Compound; Symmetry; Case; Method; Cleavage energy Ecl [J/m²]
vulcanite (CuTe); Pmmn, No. 59; 2D slab, 1L; PBE+D3; 0.45
2H beta-GaSe; -; 2D slab, 1L; MACE-MPA-0+D3(BJ) (machine-learned potential); 0.33
MnGeCl6; R3, No. 146; 2D slab, 2-layer stack; rev-vdW-DF2; 0.21
1T-Sc2CCl2; P-3m1; sheet, 3 layers; r2SCAN+rVV10; 0.25
CuSe; P4/nmm; sheet, 3 layers; PBE+D3(BJ); 0.80
Hf2ZrS4Se2; C2/m, No. 12; 2D slab, 1L; PET-OMAD-S+D3(BJ) (machine-learned potential); 0.67
W2Mo2S7Se; Pm, No. 6; 2D slab, 1L; PBE+D3(BJ); 0.54
InSe; R3m, No. 160; 2D slab, 1L; SevenNet-l3i5+D3(BJ) (machine-learned potential); 0.27
W2MoS6; Cm, No. 8; 2D slab, 2-layer stack; MACE-MPA-0+D3(BJ) (machine-learned potential); 0.51
CuCrBr4; P2/m, No. 10; 2D slab, 1L; r2SCAN+rVV10; 0.24
ZnPS3; C2/m, No. 12; 2D slab, 2-layer stack; PBE+D3(BJ); 0.33
As2Se3; P21/c, No. 14; 2D slab, 2-layer stack; PET-OMat-S+D3(BJ) (machine-learned potential); 0.44